First-principles data

Q: What does r2SCAN+U give for Ni2AlO2(BO3) (space group Pbam)?
A: The Debye average elastic wave velocity (vm) is 4.92 km s⁻¹, the max. P-wave velocity VP over all directions is 9.31 km s⁻¹, the slowest speed of sound in any crystal direction is 3.33 km s⁻¹, the polycrystalline acoustic impedance is 40.4 MRayl and the Cahill's glass limit of the phonon thermal conductivity at room temperature is 1.59 W/(m K).